| Formula | Symmetry | Theory | Remark | Total magnetic moment per formula unit [μB] |
|---|---|---|---|---|
| GeSi7C8 | F-43m | r2SCAN | - | 0.00 |
| monoclinic Cs2FeO4 (cesium ferrate(VI)) | P21/m | PBE | - | 0.00 |
| triclinic Co4FePtNi12 | P-1 | PBEsol | another spin order may be lower | 17.49 |
| monoclinic RbNaMo2O4 | P2/m | r²SCAN+U | - | 0.00 |
| orthorhombic Cs2PdCl4F | Cmmm | r2SCAN | - | 0.00 |
| RuTa2O7 | Pnna | r²SCAN+rVV10 | - | 0.00 |
| orthorhombic CaCo2Ni3 | Cmmm | r2SCAN | - | 5.02 |
| trigonal HfCrTaN3 | P3m1 | LDA | another spin order may be lower | 1.83 |
| tetragonal CrPt4CoP | P4/mmm | PBEsol+SOC | doubtful; another spin order may be lower | 2.06 |
| orthorhombic lithium selenogallate | - | r²SCAN+rVV10 | - | 0.00 |
| orthorhombic Cu2CoTeO6 | I212121 | r²SCAN+U | - | 0.00 |
| tetragonal LaMnGe | P4/nmm | HSE06 | other calculations of this phase find no net moment | 3.81 |
| cubic VCr3Ru4 | Im-3m | PBEsol | another spin order may be lower | 6.18 |
| tetragonal MnFePd3Ni3 | P4mm | PBE | another spin order may be lower | 9.50 |
| trigonal Hf3FeCo2 | P-3m1 | PBEsol | another spin order may be lower | 1.78 |
| hexagonal Mg2Sn3O8 | P63mc | HSE06 | - | 0.00 |
| orthorhombic Sr4CoRuO8 | Cmmm | r²SCAN+U | - | 0.00 |
| Ni2Pd4Zn5Sb2 | R-3m | r2SCAN | - | 0.00 |
| tetragonal Au2Zn3 | I4/mmm | r2SCAN | - | 0.00 |
| monoclinic NaFeCr2O8 | C2/m | r2SCAN | other calculations of this phase find no net moment | 5.00 |
| tetragonal In2SiTe | I-42d | r²SCAN+rVV10 | - | 0.00 |
| GdMnIn4 | Cmcm | PBE+U | another spin order may be lower | 4.15 |
| orthorhombic Ra11Bi10 | Immm | r²SCAN+rVV10 | - | 0.00 |
| cubic SmS (samarium monosulphide) | Fm-3m | WC | other calculations of this phase find no net moment | 5.84 |